Computed values

1. rhombohedral Na1 O1 Rb1 (No. 166): r2SCAN+rVV10 unit-cell volume (hexagonal axes) 363.6 Å³, number of atoms in the cell 18
2. Pb2CdSnTe4 (R3m): DFT-HSE06 volume of the unit cell (hexagonal axes) 772.1 Å³, number of atoms in the cell 24, volume per atom 32.17 Å³
3. monoclinic Ga1 La2 Rh1 (No. 11): DFT-r2SCAN conventional cell volume (8 atoms) 209.8 Å³
4. tetragonal ordered Sc₀.₂₅Ga₀.₅Al₀.₂₅N (No. 111): MACE-MPA-0+D3(BJ) (machine-learned potential) unit cell volume 94.54 Å³, number of atoms in the cell 8
5. orthorhombic Ca1 F4 Sr1 (No. 63): DFT-PBEsol unit cell volume 422.4 Å³, number of formula units Z 4
6. tetragonal Ag1 Pt8 (No. 139): EAM (force field) unit cell volume 271.0 Å³, number of atoms in the cell 18
7. tetragonal ordered SnS₀.₅Te₀.₅ (No. 123): RPBE unit cell volume (4 atoms) 121.1 Å³
8. trigonal N3 Sc1 Zr2 (No. 164): DFT-HSE06 cell volume (Z = 1) 70.03 Å³, volume per atom 11.67 Å³
9. hexagonal K1 P1 Sr1 (No. 194): r2SCAN+rVV10 cell volume V (6 atoms) 165.7 Å³
10. orthorhombic O4 Rb3 Rh2 (No. 63): DFT-r2SCAN cell volume V 676.1 Å³, number of atoms in the cell 36
11. rhombohedral Pb3 S3 Se1 Zn1 (No. 160): PET-OMAD-S (machine-learned potential) cell volume V (hexagonal axes) 564.0 Å³, number of atoms in the cell 24
12. Mg2SbSeI5 (Cm): rev-vdW-DF2 volume of the unit cell (18 atoms) 618.8 Å³